Calculated properties

r2SCAN+U run on CuNiP2O7 in C2 finished: electron effective mass along the b axis = 7.9 m_0, m_e* (2° from [101]) = 20 m_0, effective mass m_n* for electrons 21° away from the c axis = 49 m_0
r2SCAN+U+rVV10 run on KMn2SnBr8 in P-3 finished: electron effective mass in the ab plane = 0.49 m_0, electron effective mass along [001] = 0.22 m_0